Simulation summary

## Ni4PdPt3 in I4/mmm
HSEsol results
cell volume V (Z = 2): 210.7 Å³
volume per atom: 13.17 Å³